[r²SCAN+rVV10] AgBSe2 in #2: electron m* at 3° relative to [111] = 0.26 m0, electron m* at 19° relative to [10−1] = 0.54 m0, electron m* at 13° relative to [01−1] = 3.5 m0
[r2SCAN] SrAu(SeO3)2 in #15: n-type DOS effective mass = 12 m0, Nc at 300 K = 1e+21 per cm³, separation between the lowest conduction band and the next one of the same spin = 0.00 eV, hole effective mass = 45 m0, mh* (DOS) = 17 m0, NV (300 K) = 1.8e+21 per cm³
[r²SCAN+rVV10] Co(CH4N2S)2(SCN)2 in #2: modulus of rigidity = 12.0 GPa, Young's modulus = 30.7 GPa, Poisson's ratio = 0.28, mass density = 2.01 g cm⁻³, bulk modulus (K) = 20.9 GPa, universal anisotropic index = 1.4
[r2SCAN] La2MnO4 in #139 (remark: not the ground state): lowest ω_opt(Γ) (< 0 if imaginary) = 122.8 cm⁻¹
[r2SCAN] CaIrPN in #129: T_vis of a 10 nm film = 62 %, width of the photon-energy range with hyperbolic dispersion = 0.25 eV, avg. Im ε_inter for λ from 800 to 2500 nm = 0.88
[r2SCAN] Fe4Ni5Zn in #47: μ_0M_s = 1.50 T, spin polarization at the Fermi level = -47 %
[PBEsol] In3Ga3As4Sb2 in #25, Sb-site Sn (Sn_Sb) (next to 4 In), sublattice concentration 1/4 (remark: doubtful): ΔE_sub = 0.44 eV
[HSE06 with r²SCAN's spin-orbit shift] Mo0.5W0.5Te2/HfS2 heterobilayer (remark: unreliable, as it has next to no gap): calculated bandgap of the bottom layer = 2.01 eV, calculated bandgap of the top layer = 1.29 eV